crystal & space group & system & theory & result & lab value \\
\hline
Tl2CuCoFeS4 & P4222 & - & HSE06+D3 & calculated lowest direct bandgap 1.84 eV; crystallographic density Dx 5.93 g/cm^3 & - \\
matlockite-type BaIF & P4/nmm & - & HSE06 hybrid DFT & calculated lowest direct bandgap 5.05 eV; crystallographic density Dx 5.27 g/cm^3; E_hull (compound itself excluded from the hull) -40 meV/atom & BaIF (P4/nmm): density 5.45 g/cm³ (Eu-doped) \\
low-temperature monoclinic barium bismuth oxide & P2_1/c, No. 14 & - & HSE06 hybrid DFT & calculated lowest direct bandgap 1.79 eV; calculated band-gap energy (incl. SOC) 0.60 eV & - \\
thallium manganese iron sulfide Tl3MnFeS4 & Cmm2, No. 35 & - & r2SCAN meta-GGA & calculated lowest direct bandgap 0.93 eV & - \\
C2 Na1 O6 Sc1 & R-3, No. 148 & - & HSE06 hybrid DFT & calculated lowest direct bandgap 6.27 eV; crystallographic density Dx 2.77 g/cm^3; E_hull (compound itself excluded from the hull) -115 meV/atom & - \\
Nb2WO6(SeO3)2 & R-3 & no spin & HSE06+D3 & calculated lowest direct bandgap 3.11 eV; crystallographic density Dx 4.95 g/cm^3 & - \\
rubidium silver niobium sulfide Rb2AgNbS4 & Fddd, No. 70 & - & HSE06 hybrid DFT & calculated lowest direct bandgap 3.15 eV & - \\
Os1 Sb1 Te1 & P2_1/c, No. 14 & - & HSE06 hybrid DFT & calculated lowest direct bandgap 1.80 eV; calculated band-gap energy (incl. SOC) 1.38 eV & - \\
Mg2Hf5O12 & P-1 & - & HSE06 hybrid DFT & calculated lowest direct bandgap 6.33 eV & - \\
beryllium dihydride & C222, No. 21 & - & HSE06 hybrid DFT & calculated lowest direct bandgap 6.64 eV; crystallographic density Dx 0.79 g/cm^3 & BeH2 (amorphous): density 0.65 g/cm³ (298 K) \\
B1 I1 S3 Tl4 & Cm, No. 8 & - & r2SCAN meta-GGA & calculated lowest direct bandgap 2.18 eV & - \\
cesium calcium chloride Cs2CaCl4 & I4/mmm, No. 139 & - & HSEsol & calculated lowest direct bandgap 6.52 eV; crystallographic density Dx 3.07 g/cm^3; E_hull (compound itself excluded from the hull) 0 meV/atom & - \\